Simulation summary

Q: What does r2SCAN give for MgTa$_{3}$Ru$_{4}$ in I4/mmm, tetragonal?
A: The electron–phonon coupling constant λ is 0.44, the Σλ_ν/λ for the three lowest phonon branches (ν = 1–3) is 20 %, the superconducting critical temperature T$_{c}$ is 0.62 K, the superconducting critical temperature T$_{c}$ (anisotropic calculation) is 1.5 K, the McMillan T$_{c}$ is 0.70 K and the Tc (Allen-Dynes) is 0.71 K.